WMoS4, 2D form / HSE06@PBE / computed band gap: 2.42 eV